Computed values

CsCdInAs2 in C2/m | r2SCAN+rVV10 | unit cell volume: 650.0 Å³ | number of formula units Z: 4
Y2Ti3MnAl4C2 in #69 | r²SCAN (remark: not the ground state) | conventional cell volume: 808.0 Å³ | number of atoms in the cell: 48 | volume per atom: 16.83 Å³
CdZn4Se4Te in Imm2 | PET-OMat-S (machine-learned potential) | cell volume: 518.7 Å³ | number of atoms in the cell: 20 | volume per atom: 25.93 Å³
Ca2MgAu2 in #71 | HSE | volume of the conventional unit cell: 249.7 Å³ | number of atoms in the cell: 10 | volume per atom: 24.97 Å³
ZnCd2F2Br4 in P4/mmm | GGA-PBEsol | unit cell volume: 486.3 Å³ | number of atoms in the cell: 18
AgPt2O5 in C2/c | r²SCAN | unit cell volume: 385.6 Å³ | number of formula units Z: 4 | volume per atom: 12.05 Å³
Ga2B4As3Sb3 in #156 | r2SCAN+rVV10 | conventional cell volume (Z = 1): 225.5 Å³
AgCo4Sn in #216 | GGA-PBEsol | volume of the conventional unit cell: 314.3 Å³ | number of atoms in the cell: 24
ScAlN2 in I41/amd | MACE-MPA-0 (machine-learned potential) | unit cell volume: 160.7 Å³ | number of formula units Z: 4
AsAt3 in #148 | PET-MAD-S 1.6+D3(BJ) (machine-learned potential) | volume of the conventional unit cell (hexagonal axes): 1017 Å³ | number of formula units Z: 6 | volume per atom: 42.39 Å³
In4TeSe2S in #156 | PBE+D3 | cell volume V (8 atoms): 247.1 Å³
HfTiPtS6 in #156 | vdW-DF3-opt2 | volume of the unit cell (9 atoms): 178.5 Å³
RbBe2BO3F2 in R32 | r²SCAN | cell volume (hexagonal axes, 27 atoms): 336.9 Å³ | volume per atom: 12.48 Å³
CsTl2Sb2Cl9 in #164 | r2SCAN+rVV10 | cell volume: 425.3 Å³ | number of formula units Z: 1 | volume per atom: 30.38 Å³
Cu5AuGa2Al4O12 in #10 | r²SCAN | unit cell volume (24 atoms): 249.8 Å³
GaGe3N5 in #62 | r²SCAN | cell volume: 445.3 Å³ | number of atoms in the cell: 36 | volume per atom: 12.37 Å³